DFT results

- Ce2LaTl3Se6 [C2/m, no. 12]: r²SCAN+rVV10 shifted to the HSE06 gap theoretical optical absorption onset relative to Eg 0.49 eV, direct-transition absorption onset at α = 10 × 10⁴ cm⁻¹ 4.41 eV, direct-transition absorption coefficient α(589 nm) 0.00 per μm, η_max of an ideal 0.5 μm thick solar cell (direct transitions only) 4.4 %
- RuNi2AgO6 [R3, no. 146]: r²SCAN+U shifted to the HSE06 gap theoretical optical absorption onset relative to Eg 0.12 eV, direct-transition absorption onset at α = 10 × 10⁴ cm⁻¹ 1.35 eV, direct-transition absorption coefficient α(589 nm) 47 per μm, η_max of an ideal 0.5 μm thick solar cell (direct transitions only) 29.3 %
- AgLa4LiO8 [Cmmm, no. 65]: r²SCAN shifted to the HSE06 gap theoretical optical absorption onset relative to Eg 0.56 eV, direct-transition absorption onset at α = 10 × 10⁴ cm⁻¹ 3.48 eV, direct-transition absorption coefficient α(589 nm) 0.00 per μm, η_max of an ideal 0.5 μm thick solar cell (direct transitions only) 8.5 %
- TmTbCF2 [P3m1, no. 156]: r²SCAN shifted to the HSE06 gap (remark: 4f levels left out) theoretical optical absorption onset relative to Eg 0.19 eV, direct-transition absorption onset at α = 10 × 10⁴ cm⁻¹ 2.27 eV, direct-transition absorption coefficient α(589 nm) 0.00 per μm, η_max of an ideal 0.5 μm thick solar cell (direct transitions only) 17.8 %
- CuRb2BrF6 [I4/mmm, no. 139]: r²SCAN shifted to the HSE06 gap theoretical optical absorption onset relative to Eg 0.02 eV, direct-transition absorption onset at α = 10 × 10⁴ cm⁻¹ 1.95 eV, η_max of an ideal 0.5 μm thick solar cell (direct transitions only) 21.7 %
- TmHoRb2Se4 [P2/m, no. 10]: r²SCAN+rVV10 shifted to the HSE06 gap (remark: 4f levels left out) theoretical optical absorption onset relative to Eg 0.82 eV, direct-transition absorption onset at α = 10 × 10⁴ cm⁻¹ 3.62 eV, direct-transition absorption coefficient α(589 nm) 0.00 per μm, η_max of an ideal 0.5 μm thick solar cell (direct transitions only) 0.9 %
- SrFeRuO6 [P312]: r²SCAN+U shifted to the HSE06 gap theoretical optical absorption onset relative to Eg 0.42 eV, direct-transition absorption onset at α = 10 × 10⁴ cm⁻¹ 2.45 eV, direct-transition absorption coefficient α(589 nm) 1.0 per μm, η_max of an ideal 0.5 μm thick solar cell (direct transitions only) 20.4 %
- FrRhF4 [C2/c]: r²SCAN shifted to the HSE06 gap theoretical optical absorption onset relative to Eg 0.12 eV, direct-transition absorption onset at α = 10 × 10⁴ cm⁻¹ 3.27 eV, direct-transition absorption coefficient α(589 nm) 0.00 per μm, η_max of an ideal 0.5 μm thick solar cell (direct transitions only) 8.4 %
- ThLi2K2Te4 [C2/m, no. 12]: r²SCAN+rVV10 shifted to the HSE06 gap theoretical optical absorption onset relative to Eg 0.16 eV, direct-transition absorption onset at α = 10 × 10⁴ cm⁻¹ 2.97 eV, direct-transition absorption coefficient α(589 nm) 0.35 per μm, η_max of an ideal 0.5 μm thick solar cell (direct transitions only) 18.1 %
- Pb2TeI2 [P-3m1]: r²SCAN+rVV10 shifted to the HSE06 gap theoretical optical absorption onset relative to Eg 0.40 eV, direct-transition absorption onset at α = 10 × 10⁴ cm⁻¹ 2.74 eV, direct-transition absorption coefficient α(589 nm) 0.21 per μm, η_max of an ideal 0.5 μm thick solar cell (direct transitions only) 14.1 %
- VBaTlS4 [P21/m, no. 11]: r²SCAN+rVV10 shifted to the HSE06 gap theoretical optical absorption onset relative to Eg 0.21 eV, direct-transition absorption onset at α = 10 × 10⁴ cm⁻¹ 2.87 eV, direct-transition absorption coefficient α(589 nm) 0.00 per μm, η_max of an ideal 0.5 μm thick solar cell (direct transitions only) 9.0 %
- In3Te3I [Pnma, no. 62]: r²SCAN+rVV10 shifted to the HSE06 gap theoretical optical absorption onset relative to Eg 0.15 eV, direct-transition absorption onset at α = 10 × 10⁴ cm⁻¹ 2.67 eV, direct-transition absorption coefficient α(589 nm) 0.70 per μm, η_max of an ideal 0.5 μm thick solar cell (direct transitions only) 19.0 %
- PaSc3Tl3S8 [R-3m, no. 166]: r²SCAN+rVV10 shifted to the HSE06 gap theoretical optical absorption onset relative to Eg 0.08 eV, direct-transition absorption onset at α = 10 × 10⁴ cm⁻¹ 3.40 eV, direct-transition absorption coefficient α(589 nm) 0.99 per μm, η_max of an ideal 0.5 μm thick solar cell (direct transitions only) 24.9 %
- Fe2SrOS2 [Pmmn, no. 59]: r²SCAN shifted to the HSE06 gap theoretical optical absorption onset relative to Eg 0.02 eV, direct-transition absorption onset at α = 10 × 10⁴ cm⁻¹ 2.53 eV, direct-transition absorption coefficient α(589 nm) 0.00 per μm, η_max of an ideal 0.5 μm thick solar cell (direct transitions only) 12.0 %
- AlBiAg2Se4 [Pmn21, no. 31]: r²SCAN+rVV10 shifted to the HSE06 gap theoretical optical absorption onset relative to Eg 0.53 eV, direct-transition absorption onset at α = 10 × 10⁴ cm⁻¹ 2.32 eV, direct-transition absorption coefficient α(589 nm) 3.7 per μm, η_max of an ideal 0.5 μm thick solar cell (direct transitions only) 16.1 %
- NiSbO(PO4)2 [Pnma]: r²SCAN+U shifted to the HSE06 gap theoretical optical absorption onset relative to Eg 0.24 eV, direct-transition absorption onset at α = 10 × 10⁴ cm⁻¹ 2.82 eV, direct-transition absorption coefficient α(589 nm) 0.00 per μm, η_max of an ideal 0.5 μm thick solar cell (direct transitions only) 12.2 %
- Th2FeS5 [C2/c, no. 15]: r²SCAN shifted to the HSE06 gap theoretical optical absorption onset relative to Eg 0.08 eV, direct-transition absorption onset at α = 10 × 10⁴ cm⁻¹ 3.34 eV, direct-transition absorption coefficient α(589 nm) 0.00 per μm, η_max of an ideal 0.5 μm thick solar cell (direct transitions only) 9.1 %
- SnAuCsSe3 [C2/m, no. 12]: r²SCAN+rVV10 shifted to the HSE06 gap theoretical optical absorption onset relative to Eg 0.05 eV, direct-transition absorption onset at α = 10 × 10⁴ cm⁻¹ 2.70 eV, direct-transition absorption coefficient α(589 nm) 2.4 per μm, η_max of an ideal 0.5 μm thick solar cell (direct transitions only) 22.5 %
- Al2ScCON [R-3m, no. 166]: r²SCAN shifted to the HSE06 gap theoretical optical absorption onset relative to Eg 1.70 eV, direct-transition absorption onset at α = 10 × 10⁴ cm⁻¹ 3.00 eV, direct-transition absorption coefficient α(589 nm) 0.012 per μm, η_max of an ideal 0.5 μm thick solar cell (direct transitions only) 2.6 %
- TiAg2GeO5 [Cmc21, no. 36]: r²SCAN shifted to the HSE06 gap theoretical optical absorption onset relative to Eg 0.43 eV, direct-transition absorption onset at α = 10 × 10⁴ cm⁻¹ 3.93 eV, direct-transition absorption coefficient α(589 nm) 0.00 per μm, η_max of an ideal 0.5 μm thick solar cell (direct transitions only) 8.3 %
- PbLuCuSe3 [Cmcm]: r²SCAN shifted to the HSE06 gap + spin-orbit coupling theoretical optical absorption onset relative to Eg 0.40 eV, direct-transition absorption onset at α = 10 × 10⁴ cm⁻¹ 2.19 eV, direct-transition absorption coefficient α(589 nm) 5.9 per μm, η_max of an ideal 0.5 μm thick solar cell (direct transitions only) 18.3 %
- ZrMgLi2Te4 [P2/m, no. 10]: r²SCAN+rVV10 shifted to the HSE06 gap theoretical optical absorption onset relative to Eg 0.02 eV, direct-transition absorption onset at α = 10 × 10⁴ cm⁻¹ 1.84 eV, direct-transition absorption coefficient α(589 nm) 34 per μm, η_max of an ideal 0.5 μm thick solar cell (direct transitions only) 13.7 %
- Sn2BaP2 [P42mc, no. 105]: r²SCAN+rVV10 shifted to the HSE06 gap theoretical optical absorption onset relative to Eg 0.24 eV, direct-transition absorption onset at α = 10 × 10⁴ cm⁻¹ 2.04 eV, direct-transition absorption coefficient α(589 nm) 13 per μm, η_max of an ideal 0.5 μm thick solar cell (direct transitions only) 23.8 %
- LiPaPd2As2 [P-3m1]: r²SCAN shifted to the HSE06 gap theoretical optical absorption onset relative to Eg 0.28 eV, direct-transition absorption onset at α = 10 × 10⁴ cm⁻¹ 1.14 eV, direct-transition absorption coefficient α(589 nm) 71 per μm, η_max of an ideal 0.5 μm thick solar cell (direct transitions only) 20.0 %
- SnSrSeS [Pmm2, no. 25]: r²SCAN+rVV10 shifted to the HSE06 gap theoretical optical absorption onset relative to Eg 0.04 eV, direct-transition absorption onset at α = 10 × 10⁴ cm⁻¹ 1.46 eV, η_max of an ideal 0.5 μm thick solar cell (direct transitions only) 17.4 %
- PbTl4Te3 [I4/mcm, no. 140]: r²SCAN+rVV10 shifted to the HSE06 gap theoretical optical absorption onset relative to Eg 0.76 eV, direct-transition absorption onset at α = 10 × 10⁴ cm⁻¹ 1.41 eV, direct-transition absorption coefficient α(589 nm) 59 per μm, η_max of an ideal 0.5 μm thick solar cell (direct transitions only) 4.9 %
- Sn3Co2S3 [R-3, no. 148]: r²SCAN shifted to the HSE06 gap theoretical optical absorption onset relative to Eg 0.32 eV, direct-transition absorption onset at α = 10 × 10⁴ cm⁻¹ 1.80 eV, direct-transition absorption coefficient α(589 nm) 31 per μm, η_max of an ideal 0.5 μm thick solar cell (direct transitions only) 22.5 %
- Fr2AgBi [Cmcm]: r²SCAN shifted to the HSE06 gap + spin-orbit coupling theoretical optical absorption onset relative to Eg 0.46 eV, direct-transition absorption onset at α = 10 × 10⁴ cm⁻¹ 1.68 eV, direct-transition absorption coefficient α(589 nm) 27 per μm, η_max of an ideal 0.5 μm thick solar cell (direct transitions only) 18.0 %
- alpha-GaAgO2 [R-3m, no. 166]: r²SCAN shifted to the HSE06 gap theoretical optical absorption onset relative to Eg 2.00 eV, direct-transition absorption onset at α = 10 × 10⁴ cm⁻¹ 4.51 eV, direct-transition absorption coefficient α(589 nm) 0.00 per μm, η_max of an ideal 0.5 μm thick solar cell (direct transitions only) 0.2 %
- NpCuPb2O8 [C2/m, no. 12]: r²SCAN shifted to the HSE06 gap theoretical optical absorption onset relative to Eg 0.08 eV, direct-transition absorption onset at α = 10 × 10⁴ cm⁻¹ 2.27 eV, direct-transition absorption coefficient α(589 nm) 0.00 per μm, η_max of an ideal 0.5 μm thick solar cell (direct transitions only) 18.1 %
- NbBa2F8 [Cm, no. 8]: r²SCAN shifted to the HSE06 gap theoretical optical absorption onset relative to Eg 1.46 eV, direct-transition absorption onset at α = 10 × 10⁴ cm⁻¹ 3.80 eV, direct-transition absorption coefficient α(589 nm) 0.00 per μm, η_max of an ideal 0.5 μm thick solar cell (direct transitions only) 0.6 %
- PaLaSe4 [P4/mmm, no. 123]: r²SCAN+rVV10 shifted to the HSE06 gap theoretical optical absorption onset relative to Eg 0.57 eV, direct-transition absorption onset at α = 10 × 10⁴ cm⁻¹ 1.96 eV, direct-transition absorption coefficient α(589 nm) 15 per μm, η_max of an ideal 0.5 μm thick solar cell (direct transitions only) 15.0 %